Calculations on Li substituting for Ag (13-fold site) in Pd2Ag7 [P-62m] (1 in 21) with SOGGA (remark: doubtful: it includes the strain energy of another functional's geometry) yield a substitutional energy of -0.49 eV.
With r2SCAN+SOC, we obtain for a Zr atom occupying a Nb lattice site (ZrNb) in Ta2NbCN2 [#156] (substitution level 1/4) a substitutional energy of 0.28 eV.
Calculations on a Hg atom occupying an Al lattice site (HgAl) in trititanium aluminide [#194] (substitution level 1/12) with TM (remark: doubtful: it includes the strain energy of another functional's geometry) yield a substitutional energy of 0.94 eV.
Calculations on an Al atom occupying a Mo lattice site (AlMo) in scheelite-type strontium molybdate [#88] (substitution level 1/4) with AM05 (remark: doubtful: it includes the strain energy of another functional's geometry) yield a substitutional energy of 5.90 eV.
Calculations on a Sr atom occupying a Ca lattice site (SrCa) in Ca2PdAl3 [#194] (substitution level 1/12) with DFT-LDA (remark: doubtful: it includes the strain energy of another functional's geometry) yield a substitutional energy of 0.50 eV.
With HSE06 hybrid DFT, we obtain for a Sn atom occupying a Si lattice site (SnSi) in Ba2SiSe4 [#11] (substitution level 1/4) a substitutional energy of 0.86 eV.
With PET-OMat-S (machine-learned potential), we obtain for a Sc atom occupying an Y lattice site (ScY) (15-fold site) in Y2Co12P7 [#174] (substitution level 1/4) a substitutional energy of -0.04 eV.
With BEEF-vdW, we obtain for Zn substituting for Rh in Rh [Fm-3m] (1 in 27) a substitutional energy of -0.38 eV.
Calculations on a Pb atom occupying a Zr lattice site (PbZr) (site 1 of 2) in Hf3Zr4TaN8 [#166] (substitution level 1/8) with DFT (PBEsol) yield a substitutional energy of 6.49 eV.
With HSE06 hybrid DFT, we obtain for a Zn atom occupying a Mn lattice site (ZnMn) in Sr3MnN3 [#63] (substitution level 1/4) (remark: doubtful: it includes the strain energy of another functional's geometry) a substitutional energy of 1.31 eV.
With MS-PBEl, we obtain for an In atom occupying a Hg lattice site (InHg) (next to 1 S and 3 Se) in Hg3SSe2 [#8] (substitution level 1/18) (remark: doubtful: it includes the strain energy of another functional's geometry) a substitutional energy of -0.52 eV.
Calculations on a Zr atom occupying a Sc lattice site (ZrSc) (next to 3 Ge, 10 Sc and 2 Te) in Sc10Ge3Te3 [#189] (substitution level 1/20) with MACE-MPA-0 (machine-learned potential) yield a substitutional energy of 0.30 eV.
With HSE06 hybrid DFT, we obtain for a Pb atom occupying a Sn lattice site (PbSn) in Sr2Rh3Sn [#166] (substitution level 1/4) a substitutional energy of 0.85 eV.
With PET-MAD-S 1.6 (machine-learned potential), we obtain for Cd substituting for Ga in La3Ni4Ga2 [C2/m] (1 in 6) a substitutional energy of 1.18 eV.
With MS-B86bl, we obtain for a Cl atom occupying a Se lattice site (ClSe) in TaMo3S6Se2 [#187] (substitution level 1/8) (remark: doubtful: it includes the strain energy of another functional's geometry) a substitutional energy of -0.87 eV.
With DFT (PBEsol), we obtain for a Sn atom occupying a Ge lattice site (SnGe) in ZnGePAs [#24] (substitution level 1/8) a substitutional energy of 0.12 eV.
With HSE06 hybrid DFT, we obtain for a Sb atom occupying a Pd lattice site (SbPd) (site 1 of 2) in Pd3NiSe4 [#84] (substitution level 1/12) (remark: doubtful: it includes the strain energy of another functional's geometry) a substitutional energy of 1.40 eV.
Calculations on a Pb atom occupying an Al lattice site (PbAl) (6-fold site) in MgGaAlO4 [#8] (substitution level 1/8) with DFT (PBEsol) yield a substitutional energy of 7.13 eV.
Calculations on Au substituting for Zn (site 3 of 5) in Ba2AgZn7 [P-4m2] (1 in 28) with optB88-vdW (remark: doubtful: it includes the strain energy of another functional's geometry) yield a substitutional energy of -0.79 eV.
With r2SCAN+rVV10, we obtain for a Mn atom occupying an Ag lattice site (MnAg) in BaAgTeF [#129] (substitution level 1/8) a substitutional energy of 0.76 eV.
Calculations on an In atom occupying a Sn lattice site (InSn) in Hf2SnS3Se3 [#156] (substitution level 1/4) with r2SCAN+rVV10 yield a substitutional energy of 0.46 eV.
Calculations on a Bi atom occupying a Te lattice site (BiTe) in AgCuAl2Te4 [#82] (substitution level 1/16) with SOGGA (remark: doubtful: it includes the strain energy of another functional's geometry) yield a substitutional energy of 1.55 eV.
With SevenNet-0 (machine-learned potential), we obtain for a Bi atom occupying a Sn lattice site (BiSn) in NpIrSn [#189] (substitution level 1/9) a substitutional energy of 0.44 eV.